Simulation summary

Calculations on a Cr-for-Si substitution (Cr_Si) in BaSi4O9 in P321, trigonal (site 6g at 0.15 0.66 0.41) with r²SCAN with HSE06 band edges yield a (2-/-) charge transition level above the VBM of 5.43 eV and a (2-/-) charge transition level below the CBM of 1.02 eV. With r²SCAN+rVV10 with HSE06 band edges, we obtain for a W-for-vanadium substitution (W_V) in αII-vanadyl phosphate (remark: further charges may be stable) a (0/+) charge transition level above the VBM of 2.09 eV and a (0/+) charge transition level below the CBM of 1.01 eV. With r²SCAN+rVV10 with HSE06 band edges, we obtain for a vacant Mg site (Va_Mg) in ZnMgSe2 in Pmn21, orthorhombic a (2-/-) charge transition level above the VBM of 1.50 eV and a (2-/-) charge transition level below the CBM of 1.48 eV. Calculations on a Sb interstitial (Sb_i) in lithium orthoantimonate in P2/c, monoclinic with HSE06 yield a (3+/5+) charge transition level above the VBM of 2.11 eV and a (3+/5+) charge transition level below the CBM of 3.04 eV. With HSE06, we obtain for Ti vacancy in PbTi3O7 in P21/m (site 2e at 0.25 0.25 0.66) (remark: further charges may be stable) a (0/2+) charge transition level above the VBM of 0.45 eV, a (0/2+) charge transition level below the CBM of 2.86 eV, a (-/0) charge transition level above the VBM of 0.71 eV, a (-/0) charge transition level below the CBM of 2.60 eV, a (4-/-) charge transition level above the VBM of 0.85 eV and a (4-/-) charge transition level below the CBM of 2.46 eV. With r2SCAN, we obtain for a Tl-for-Si substitution (Tl_Si) in glassy Si–O (33.3 at.% Si and 66.7 at.% O) (mean over sites) (remark: the same calculation in HSE06 failed its lab check; a learned potential made the glass) a (-/0) charge transition level above the VBM of 1.31 eV and a (2-/-) charge transition level above the VBM of 5.40 eV. Calculations on a C-for-O substitution (C_O) in GeSe2O6 in P21/c, monoclinic (site 4e at 0.28 0.16 0.98) with DD-RSH-CAM yield a (3+/4+) charge transition level above the VBM of 1.17 eV, a (3+/4+) charge transition level below the CBM of 6.64 eV, a (2-/-) charge transition level above the VBM of 5.36 eV and a (2-/-) charge transition level below the CBM of 2.45 eV. Calculations on a P-for-Si substitution (P_Si) in GeSi2O6 in C2/c, monoclinic with r²SCAN with HSE06 band edges yield a (-/+) charge transition level above the VBM of 5.05 eV and a (-/+) charge transition level below the CBM of 1.58 eV. Calculations on a H interstitial defect (H_i) in AlAgP2S6 in Fdd2, orthorhombic with HSE06 yield a (-/+) charge transition level above the VBM of 1.72 eV and a (-/+) charge transition level below the CBM of 1.44 eV. Calculations on an O interstitial (O_i) in Ba2P2TeO9 in P-1, triclinic with r²SCAN with HSE06 band edges (remark: further charges may be stable) yield a (2-/0) charge transition level above the VBM of 2.69 eV and a (2-/0) charge transition level below the CBM of 2.47 eV. With r²SCAN with HSE06 band edges, we obtain for In vacancy in InGa3O6 in P-1 a (3-/2-) charge transition level above the VBM of 2.76 eV and a (3-/2-) charge transition level below the CBM of 1.00 eV. Calculations on a N interstitial defect (N_i) in glassy Hf–O (33.3 at.% Hf and 66.7 at.% O) (mean over sites) with HSE06 (remark: this method failed its lab check; a learned potential made the glass) yield a (3-/2-) charge transition level above the VBM of 2.60 eV, a (3-/2-) charge transition level below the CBM of 3.02 eV, a (-/+) charge transition level above the VBM of 2.50 eV, a (-/+) charge transition level below the CBM of 3.12 eV, a (3-/-) charge transition level above the VBM of 3.04 eV and a (3-/-) charge transition level below the CBM of 2.58 eV. Calculations on Se on Ga's site in BaGa2Se4 in Cccm with HSE06 (remark: further charges may be stable) yield a (+/3+) charge transition level above the VBM of 0.10 eV, a (+/3+) charge transition level below the CBM of 2.71 eV, a (0/+) charge transition level above the VBM of 1.12 eV, a (0/+) charge transition level below the CBM of 1.70 eV, a (-/0) charge transition level above the VBM of 1.47 eV and a (-/0) charge transition level below the CBM of 1.35 eV. With HSE06, we obtain for a vacant Cs site (Va_Cs) in cesium hexachlorogermanate in Fm-3m, cubic a (-/+) charge transition level above the VBM of 1.22 eV and a (-/+) charge transition level below the CBM of 2.25 eV. With DD-RSH-CAM, we obtain for a Sn-for-In substitution (Sn_In) in InTm2Na3Se6 in C2/m, monoclinic (remark: 4f levels left out) a (0/+) charge transition level above the VBM of 1.56 eV, a (0/+) charge transition level below the CBM of 1.12 eV, a (-/0) charge transition level above the VBM of 1.62 eV and a (-/0) charge transition level below the CBM of 1.05 eV. With HSE06, we obtain for a Cl-for-F substitution (Cl_F) in cesium hexafluorohafnate in P-3m1, trigonal a (0/2+) charge transition level above the VBM of 1.84 eV and a (0/2+) charge transition level below the CBM of 7.74 eV. Calculations on a Si-for-O substitution (Si_O) in glassy In–Ga–Zn–O (14.3 at.% In, 14.3 at.% Ga, 14.3 at.% Zn and 57.1 at.% O) (mean over sites) with HSE06 (remark: this method failed its lab check; a learned potential made the glass; only 1 of 6 sites gave a value) yield a (2-/-) charge transition level above the VBM of 2.73 eV and a (2-/-) charge transition level below the CBM of -0.03 eV. Calculations on a vacant O site (Va_O) in TeSeO4 in Cc, monoclinic (site 4a at 0.5 0.25 0.82) with r²SCAN with HSE06 band edges yield a (2-/-) charge transition level above the VBM of 3.59 eV and a (2-/-) charge transition level below the CBM of 0.60 eV. With r2SCAN, we obtain for a C-for-N substitution (C_N) in sinoite (disilicon dinitride oxide) a (0/+) charge transition level above the VBM of -0.35 eV and a (-/0) charge transition level above the VBM of 2.07 eV. Calculations on an O interstitial (O_i) in dysprosium iodate in P21/c, monoclinic with HSE06 (remark: 4f levels left out) yield a (2+/3+) charge transition level above the VBM of 0.19 eV, a (2+/3+) charge transition level below the CBM of 4.72 eV, a (+/2+) charge transition level above the VBM of 1.35 eV, a (+/2+) charge transition level below the CBM of 3.55 eV, a (0/+) charge transition level above the VBM of 1.38 eV and a (0/+) charge transition level below the CBM of 3.52 eV. Calculations on Tm on Cd's site in Cd4Te3S in Pmm2 (site 1b at 0 0.5 0.06) with HSE06 (remark: 4f levels left out) yield a (0/+) charge transition level above the VBM of 1.34 eV and a (0/+) charge transition level below the CBM of 0.01 eV. With DD-RSH-CAM, we obtain for a N interstitial (N_i) in Ti3O3N2 in Cmcm, orthorhombic (remark: further charges may be stable) a (-/3+) charge transition level above the VBM of 1.85 eV and a (-/3+) charge transition level below the CBM of 1.39 eV. With r²SCAN with HSE06 band edges, we obtain for a vacant Na site (Va_Na) in Na3SbO3 in I-43m, cubic (remark: further charges may be stable) a (-/0) charge transition level above the VBM of 1.24 eV and a (-/0) charge transition level below the CBM of 2.84 eV. Calculations on Ga vacancy in BaSr2GaO4F in I4/mcm with HSE06 (remark: further charges may be stable) yield a (2+/3+) charge transition level above the VBM of 0.70 eV, a (2+/3+) charge transition level below the CBM of 5.03 eV, a (+/2+) charge transition level above the VBM of 1.21 eV and a (+/2+) charge transition level below the CBM of 4.53 eV. Calculations on a F-for-Se substitution (F_Se) in barium diselenide in C2/c, monoclinic with r²SCAN+rVV10 with HSE06 band edges yield a (-/0) charge transition level above the VBM of 0.57 eV and a (-/0) charge transition level below the CBM of 1.07 eV. With r²SCAN with HSE06 band edges, we obtain for F on S's site in CuZn3InS5 in P1 (site 1a at 0.37 0.2 0.4) (remark: further charges may be stable) a (-/+) charge transition level above the VBM of 2.06 eV and a (-/+) charge transition level below the CBM of 0.11 eV. Calculations on W on Zr's site in amorphous Zr2Al2O7 (mean over sites) with HSE06 (remark: this method failed its lab check; a learned potential made the glass) yield a (+/2+) charge transition level above the VBM of 2.89 eV, a (+/2+) charge transition level below the CBM of 2.38 eV, a (0/+) charge transition level above the VBM of 3.66 eV, a (0/+) charge transition level below the CBM of 1.62 eV, a (-/0) charge transition level above the VBM of 4.38 eV and a (-/0) charge transition level below the CBM of 0.89 eV. With r²SCAN with HSE06 band edges, we obtain for neodymium on the tin site in orthorhombic O16 Sn7 Ti1 in Immm, no. 71 (4i site at (0, 0, 0.25)) (remark: further charges may be stable; 4f levels left out) a (-/0) charge transition level above the VBM of 0.76 eV and a (-/0) charge transition level below the CBM of 2.62 eV. Calculations on a H interstitial defect (H_i) in bismuth pyrotitanate in C2/m, monoclinic with HSE06 yield a (-/+) charge transition level above the VBM of 3.14 eV and a (-/+) charge transition level below the CBM of 0.71 eV. Calculations on a vacant Te site (Va_Te) in CdHgTe2 in Pmn21, orthorhombic (site 2a at 0 0.08 0.37) with HSE06 (remark: further charges may be stable) yield a (0/2+) charge transition level above the VBM of 0.52 eV and a (0/2+) charge transition level below the CBM of 0.20 eV. Calculations on a N-for-Se substitution (N_Se) in Ga2Ag2SeS3 in C2, monoclinic with r²SCAN with HSE06 band edges yield a (-/0) charge transition level above the VBM of 0.59 eV and a (-/0) charge transition level below the CBM of 1.44 eV. Calculations on a Mg-for-La substitution (Mg_La) in La2NBr2F in Ibam, orthorhombic with HSE06 yield a (-/+) charge transition level above the VBM of 0.96 eV and a (-/+) charge transition level below the CBM of 2.80 eV.